Simulation summary

Within r²SCAN, Nb8Re in I4/mmm is found to have a unit cell volume (18 atoms) of 316.3 Å³.
Within TM, tetragonal beryllium lithium chloride (BeLi<sub>2</sub>Cl<sub>4</sub>) in I-42m, no. 121 is found to have a unit-cell volume of 289.0 Å³, a number of atoms in the cell of 14 and a volume per atom of 20.65 Å³.
Within r²SCAN, ilmenite KSbO<sub>3</sub> is found to have a unit cell volume (hexagonal axes, Z = 6) of 461.7 Å³.
wurtzite BeO was studied in GGA-PBEsol, where its unit cell volume equals 27.55 Å³, its number of atoms in the cell equals 4 and its volume per atom equals 6.889 Å³.
wurtzite InN was studied in DFT-LDA, where its unit-cell volume (Z = 2) equals 60.09 Å³ and its volume per atom equals 15.02 Å³.
hexagonal S1 Se1 W1 in P-6m2, no. 187 was studied in PBE+D3(BJ), where its volume of the unit cell equals 111.5 Å³ and its number of formula units Z equals 2.
rhombohedral rubidium bismuth indium bromide (RbBiIn<sub>2</sub>Br<sub>6</sub>) in R3, no. 146 was studied in r2SCAN+rVV10, where its unit cell volume (hexagonal axes) equals 1108 Å³ and its number of atoms in the cell equals 30.
Within r²SCAN, monoclinic sodium bismuth indium sulfide (Na<sub>2</sub>BiInS<sub>4</sub>) in P2/m, no. 10 is found to have a cell volume V of 180.2 Å³ and a number of atoms in the cell of 8.